First-principles data

formula & space group & method & remark & result \\
\hline
V$_{6}$Pd$_{2}$Au$_{7}$N$_{3}$ & #164 & r2SCAN & the magnetic order is undecided & total spin moment 0.00 μB per formula unit \\
βII-lithium manganese silicate & - & r²SCAN+U & - & magnetic moment 0.00 μB per formula unit \\
NbReS3Se & P3m1 & rVV10+SOC & - & magnetic moment 0.23 μB/formula unit \\
YFe$_{4}$Al$_{8}$ & #139 & PBE & - & net magnetic moment 5.76 μB per formula unit \\
InGaSeS & #160 & HSE06+D3 & - & net moment per formula unit 0.00 μB \\
MnCr$_{2}$I$_{6}$ & #58 & r²SCAN+U+rVV10 & the magnetic order is undecided & net moment per formula unit 3.00 μB \\
NbMoO$_{5}$ & #8 & r²SCAN+U & the magnetic order is undecided & total magnetic moment per formula unit 1.00 μB \\
Ga$_{6}$B & #1 & r2SCAN & - & total moment μ$_{tot}$ 0.00 μB per formula unit \\
Mn$_{3}$ZnN & #221 & r2SCAN & not the ground state & magnetic moment 9.45 μB/formula unit \\
V$_{10}$Fe & #12 & r2SCAN & - & magnetic moment 1.58 μB/formula unit \\
Y$_{2}$Hf$_{2}$N$_{3}$ & #12 & r²SCAN+rVV10 & - & total spin moment 0.00 μB per formula unit \\
Gd$_{3}$GaC & #221 & HSE06 & another spin order may be lower & total moment μ$_{tot}$ 21.19 μB per formula unit \\
Ca$_{2}$Cr$_{2}$O$_{5}$ & #55 & r2SCAN & not the ground state & total magnetic moment 6.00 μB/formula unit \\
CsHS & P4mm & r2SCAN & - & total magnetic moment per formula unit 0.00 μB \\
Sc$_{4}$V$_{2}$O$_{9}$ & #165 & r2SCAN & the magnetic order is undecided & total magnetic moment per formula unit 4.00 μB \\
Ni$_{5}$Al & #59 & PBEsol & another spin order may be lower & total magnetic moment per formula unit 1.06 μB \\
Au2CuAl & Fm-3m & PBEsol & - & total spin moment per formula unit 0.00 μB \\
KAgZrTe$_{3}$ & #11 & r²SCAN+rVV10 & - & net moment 0.00 μB/formula unit \\
ZrTi & #38 & r2SCAN & - & magnetic moment per formula unit 0.00 μB \\
PbPt$_{2}$O$_{4}$ & #2 & r²SCAN+rVV10 & - & magnetic moment 0.00 μB/formula unit \\
PbY$_{2}$ZrO$_{6}$ & #146 & r²SCANh & - & magnetic moment 0.00 μB per formula unit \\
Hf$_{6}$Te$_{3}$S & #99 & PBEsol & - & magnetic moment 0.00 μB/formula unit \\
TlAlF$_{6}$ & #148 & PBE0 & - & net magnetic moment 0.00 μB/formula unit \\
Ga$_{5}$As$_{3}$Te$_{3}$ & #8 & PBE & - & total magnetic moment per formula unit 0.00 μB \\
CaCu3Zn2 & Amm2 & r2SCAN & - & net magnetic moment 0.00 μB/formula unit \\
Ti$_{3}$MoIr & #63 & r2SCAN & - & magnetic moment 0.00 μB/formula unit \\
VSnSe$_{4}$ & #164 & LDA (VWN) & another spin order may be lower & magnetic moment per formula unit 1.09 μB \\
AgCoSe$_{2}$ & #122 & HSEsol & another spin order may be lower & total spin moment 0.99 μB/formula unit \\
LiEu(SO$_{4}$)$_{2}$ & #118 & r2SCAN & - & net magnetic moment 6.0 μB per formula unit \\
Tl$_{4}$CePu$_{3}$Se$_{8}$ & #166 & r²SCAN+rVV10 & - & total magnetic moment per formula unit 0.00 μB \\
SrLuNi8B2 & P6/mmm & r2SCAN & - & magnetic moment 0.00 μB/formula unit \\
MnNiSeTe & #156 & PBE & another spin order may be lower & magnetic moment 3.19 μB per formula unit \\